Formula & Symmetry & Case & Theory & Remark & Result \\
\hline
monoclinic Sr$_2$B$_2$O$_5$(101)/tetragonal ZrO$_2$(100) & - & - & r²SCAN+rVV10 with HSE06 band edges & - & valence band discontinuity ΔE$_v$ (positive if higher in the film) -0.730 eV; conduction band discontinuity ΔE$_c$ (positive if higher in the film) -0.254 eV \\
CsK$_4$ReO$_6$ & C2/m, no. 12 & - & r2SCAN & - & conduction-band effective mass at 8° from [10−1] 1.1 m_e; conduction-band effective mass at 7° from [101] 1.5 m_e; effective mass of electrons along the crystallographic b axis 2.9 m_e \\
V$_6$O$_5$F$_{19}$ & P1, no. 1 & - & r²SCAN+U+rVV10 & - & hole DOS effective mass 8.7 m_e; N$_V$ (300 K) 6.4e+20 per cm³; VB1–VB2 splitting in the spin channel of the VBM 1.42 eV \\
Ca2Rh3Al & R-3m & - & r2SCAN & metallic, and in good metals electrons carry most of the heat & electronic thermal conductivity from the Wiedemann–Franz law at 300 K 28 W m-1 K-1; bulk-to-shear modulus ratio 2.48; longitudinal wave speed c$_L$ 5.22 km s⁻¹; shear wave velocity 2.67 km s⁻¹; mean sound velocity v$_m$ 2.99 km s⁻¹; T$_{Debye}$ 342 K; κ$_{ph}$,min 0.86 W m-1 K-1 \\
CaRh$_2$PdGa$_4$ & R-3m, no. 166 & - & r2SCAN & - & free-carrier plasma energy without interband screening 4.54 eV; minimum principal-axis bare plasma energy ħω_p,min 2.31 eV; lowest plasmon energy 13.98 eV; localized surface plasmon resonance quality factor −ε$_1$/ε$_2$ at 633 nm 0.54; absorptance averaged over the solar spectrum in the opaque limit 39 %; VLT (10 nm film) 36 % \\
Au$_4$Al (010) surface & Cmmm, no. 65 & 4.9 Å thick layer & r²SCAN+SOC & - & surface energy per unit area 1.00 J m⁻² \\
MgGa$_4$O$_7$ & C2/c, no. 15 & Al replacing Mg & r²SCAN with HSE06 band edges & - & (1+/0) thermodynamic transition level above the valence band edge 4.47 eV; (1+/0) thermodynamic transition level below the conduction band edge 0.04 eV \\
LiNb$_x$Ta$_{1-x}$O$_3$ (x = 0.125) & R3c, no. 161 & statistically disordered mixed crystal & r2SCAN & - & volume 10.5 Å³ per atom \\
NiO & R-3m & -2% uniaxial strain along [1-100] & PBEsol+DMFT & - & maximum long-time d-shell magnetic moment in the paramagnetic phase 1.877 μ_B; instantaneous d-shell moment (maximum over sites) 1.907 μ_B \\
Ca$_4$PCl$_5$ & C2/m, no. 12 & +2% [100] uniaxial strain, lateral dimensions fixed & r2SCAN & - & mean NN distance 2.795 Å; d$_{min}$(Ca–first shell) 2.731 Å; maximum first-shell Ca–neighbour separation r$_{max}$ 2.929 Å \\
TaSeS & R-3m, no. 166 & superlattice period 4 + 4 & r²SCAN-L & - & electronic density of states near the Fermi level (within about 0.4 eV) 0.496 states/eV per atom \\
CuAu2Zn6 & Immm & - & r2SCAN & - & N(E$_F$) including spin-orbit coupling 0.29 per eV per atom \\
BaLiSi & P6$_3$/mmc, no. 194 & - & r2SCAN & doubtful: it relaxed to a cell whose proportions differ from the given one's by over 8% & C33 27.22 GPa; C44 11.81 GPa; Poisson's ratio (Hill) 0.379; longitudinal sound speed in the polycrystalline material 3.425 km s⁻¹; shear sound speed (polycrystalline) 1.510 km s⁻¹; θ$_D$ from elastic constants 164.6 K \\
Bi$_2$P$_4$O$_{13}$ & C2/c, no. 15 & Mg replacing Bi & r²SCAN with HSE06 band edges & further charges may be stable & E$_{ZPL}$ (electron capture, initial charge 0) 4.94 eV; d$_{FC}$ (electron capture, initial charge state 0) 1.46 eV; mean phonon energy of the q → q − 1 electron-capture transition with q = 0 73 meV; classical ΔE$_b$ for nonradiative electron capture at charge 0 2.07 eV; photoluminescence peak energy for radiative recombination of a conduction-band electron with the defect in charge state 0 3.48 eV; emission linewidth at 300 K for electron capture by the 0 charge state 0.82 eV \\
CoZn$_2$Sn & P4$_2$/mnm, no. 136 & - & r²SCAN+rVV10 & - & compression modulus 101 GPa \\
CoPdF$_6$ & R-3, no. 148 & - & r²SCAN+U and HSE06 & - & clamped-ion dielectric permittivity ε(∞) 3.91; ionic dielectric constant 1.66; real part of the refractive index 1.98; double refraction 0.100; normal-incidence reflectivity from ε$_∞$ 0.108; electronic polarizability 11.4 Å³ per formula unit \\